Calculated properties

formula, functional, remark, result, lab value
"GdSi on Si(110), with segregated Al", r2SCAN with HSE06 band edges, this method failed its lab check; 4f levels left out, n-type Schottky barrier height 0.47 eV; p-type Schottky barrier height 0.65 eV, -
a-Zr0.9Mg0.1O1.9 on top of 1L-MoS2, r2SCAN with hybrid band edges, a learned potential made the glass; this method failed its lab check, conduction band offset (Zr0.9Mg0.1O1.9 relative to MoS2) 2.022 eV; valence band offset (hole barrier) 1.409 eV, -
LaB6 on a β-Ga2O3 (100) substrate, r2SCAN with HSE06 band edges, this method failed its lab check, n-type Schottky barrier height 0.17 eV; p-type Schottky barrier height 4.02 eV, -
Os on Ge(111), r2SCAN with HSE06 band edges, -, n-type Schottky barrier height 0.335 eV; p-type Schottky barrier height 0.318 eV, "Os on Ge: Schottky barrier for electrons = 0.4 eV (300 K, n-type)"
fcc Cu (111)/tetragonal ScPO4 (100) contact, r2SCAN+rVV10 with HSE06 band edges, this method failed a lab check: a barrier's change between two metals on one substrate, n-type Schottky barrier height 2.09 eV; p-type Schottky barrier height 4.62 eV, -
"Ni2Si on a Si (110) substrate, with segregated As", r2SCAN with HSE06 band edges, this method failed its lab check, n-type Schottky barrier height 0.17 eV; p-type Schottky barrier height 0.95 eV, -
ScRh on a β-Ga2O3 (001) substrate, r2SCAN with HSE06 band edges, this method failed its lab check, n-type Schottky barrier height -0.15 eV; p-type Schottky barrier height 4.34 eV, -
Fm-3m VH2(111) on P-3m1 ZrS2(0001), r2SCAN+rVV10 with HSE06 band edges, this method failed a lab check: a barrier's change between two metals on one substrate, n-type Schottky barrier height 0.21 eV; p-type Schottky barrier height 1.46 eV, -